At the r2SCAN + spin-orbit coupling level, p-type carriers in orthorhombic CaTiN$_2$ (Pmmn, no. 59) (remark: The undoped crystal's own electrons and holes change the coefficient by 10 μV/K or more up to 10¹⁸ per cm³ at 900 K, and the second set's often at heavier doping and lower temperature too. Those values hang on the gap, and on giving electrons and holes the same relaxation time. r2SCAN usually makes a gap too narrow. HSE06 gives these bands a gap of 1.84 eV) shows a thermopower S with 1e+18 carriers/cm³ at room temperature of 459 μV K⁻¹, a thermopower S with 1e+19 carriers/cm³ at room temperature of 270 μV K⁻¹, a thermopower S with 1e+20 carriers/cm³ at room temperature of 133 μV K⁻¹ and a thermopower S with 1e+21 carriers/cm³ at room temperature of 40 μV K⁻¹. At the HSE06 + spin-orbit coupling level, conduction electrons in tetragonal Be$_2$SnGeAs$_4$ (I$\bar{4}$, no. 82) shows a thermopower S with 1e+18 carriers/cm³ at room temperature of -446 μV K⁻¹, a thermopower S with 1e+19 carriers/cm³ at room temperature of -257 μV K⁻¹, a thermopower S with 1e+20 carriers/cm³ at room temperature of -113 μV K⁻¹ and a thermopower S with 1e+21 carriers/cm³ at room temperature of -43 μV K⁻¹. According to r2SCAN + spin-orbit coupling, holes in Y2OS2 (P21/c) has a thermopower S with 1e+18 carriers/cm³ at room temperature of 542 μV K⁻¹, a thermopower S with 1e+19 carriers/cm³ at room temperature of 347 μV K⁻¹, a thermopower S with 1e+20 carriers/cm³ at room temperature of 174 μV K⁻¹ and a thermopower S with 1e+21 carriers/cm³ at room temperature of 61 μV K⁻¹. According to r2SCAN + spin-orbit coupling, holes in MgZn3Se4 (I-42m) has a thermopower S with 1e+18 carriers/cm³ at room temperature of 524 μV K⁻¹, a thermopower S with 1e+19 carriers/cm³ at room temperature of 328 μV K⁻¹, a thermopower S with 1e+20 carriers/cm³ at room temperature of 150 μV K⁻¹ and a thermopower S with 1e+21 carriers/cm³ at room temperature of 51 μV K⁻¹. According to r2SCAN + spin-orbit coupling, p-type carriers in tetragonal Ga$_2$SiS (I$\bar{4}$2d, no. 122) has a thermopower S with 1e+18 carriers/cm³ at room temperature of 648 μV K⁻¹, a thermopower S with 1e+19 carriers/cm³ at room temperature of 451 μV K⁻¹, a thermopower S with 1e+20 carriers/cm³ at room temperature of 259 μV K⁻¹ and a thermopower S with 1e+21 carriers/cm³ at room temperature of 88 μV K⁻¹. According to r2SCAN + spin-orbit coupling, p-type carriers in orthorhombic In$_3$AsSe$_3$ (Pmn2$_1$, no. 31) (remark: The undoped crystal's own electrons and holes change the coefficient by 10 μV/K or more up to 10¹⁸ per cm³ at 600 K and up to 10¹⁹ at 900 K, and the second set's often at heavier doping and lower temperature too. Those values, of which some even have their sign reversed, hang on the gap, and on giving electrons and holes the same relaxation time. r2SCAN usually makes a gap too narrow. HSE06 gives these bands a gap of 1.01 eV) has a thermopower S with 1e+18 carriers/cm³ at room temperature of 556 μV K⁻¹, a thermopower S with 1e+19 carriers/cm³ at room temperature of 359 μV K⁻¹, a thermopower S with 1e+20 carriers/cm³ at room temperature of 168 μV K⁻¹ and a thermopower S with 1e+21 carriers/cm³ at room temperature of 33 μV K⁻¹. According to r2SCAN + spin-orbit coupling, conduction electrons in monoclinic InGa$_2$As$_3$ (Cc, no. 9) (remark: The undoped crystal's own electrons and holes change the coefficient by 10 μV/K or more up to 10¹⁸ per cm³ at 900 K, and the second set's often at heavier doping and lower temperature too. Those values hang on the gap, and on giving electrons and holes the same relaxation time. r2SCAN usually makes a gap too narrow. HSE06 gives these bands a gap of 0.91 eV) has a thermopower S with 1e+18 carriers/cm³ at room temperature of -117 μV K⁻¹ and a thermopower S with 1e+19 carriers/cm³ at room temperature of -37 μV K⁻¹. According to HSE06 + spin-orbit coupling, p-type carriers in rhombohedral uranyl fluoride (UO$_2$F$_2$) (R$\bar{3}$m, no. 166) has a thermopower S with 1e+18 carriers/cm³ at room temperature of 662 μV K⁻¹, a thermopower S with 1e+19 carriers/cm³ at room temperature of 464 μV K⁻¹, a thermopower S with 1e+20 carriers/cm³ at room temperature of 270 μV K⁻¹ and a thermopower S with 1e+21 carriers/cm³ at room temperature of 106 μV K⁻¹.